Formula  Symmetry  Theory  Heat capacity Cv at 50 K [J/(mol K)]  Heat capacity Cv at 100 K [J/(mol K)]  Heat capacity Cv at 200 K [J/(mol K)]  Heat capacity Cv at 298 K [J/(mol K)]  Heat capacity Cv at 600 K [J/(mol K)]  Heat capacity Cv at 1000 K [J/(mol K)]
Sr2YCu2AlO7  Ima2  r2SCAN meta-GGA  46  122  214  260  304  317